First-principles data

ScTi$_2$N$_3$ (space group Immm) was studied in r2SCAN, where its volume of the conventional unit cell (Z = 2) equals 120.2 Å³. Within r2SCAN, HfVSi$_4$C$_6$ (space group Cm) is found to have a conventional cell volume of 275.6 Å³, a number of formula units Z of 2 and a volume per atom of 11.48 Å³.